Calculated properties

r2SCAN meta-GGA run on Ta2W [C2/m] finished: bulk modulus = 234 GPa
DFT (PBEsol) run on ScNi2P2 [I4/mmm] finished: bulk modulus = 175 GPa
r2SCAN meta-GGA run on SrCaSnN [Cmcm] finished: bulk modulus = 49 GPa
r2SCAN+U run on SrNiF5 [P21/c] finished: bulk modulus = 46 GPa
r2SCAN meta-GGA run on MgCrIr4Ga2 [P4/mmm] finished: bulk modulus = 230 GPa
r2SCAN meta-GGA run on NaRu2Ga2C [P4/mmm] finished: bulk modulus = 133 GPa
r2SCAN meta-GGA run on Ca3PtZn8 [R-3m] finished: bulk modulus = 73 GPa
r2SCAN meta-GGA run on Ba2Sr2In [I4/mmm] finished: bulk modulus = 13 GPa
r2SCAN meta-GGA run on LaSeS [I4/mmm] finished: bulk modulus = 78 GPa
r2SCAN meta-GGA run on Pr4N2Se3 [C2/c] finished: bulk modulus = 69 GPa
r2SCAN meta-GGA run on BaCuSn [C2/m] finished: bulk modulus = 37 GPa
DFT (PBEsol) run on Pt2Zr2O [P4/mmm] finished: bulk modulus = 199 GPa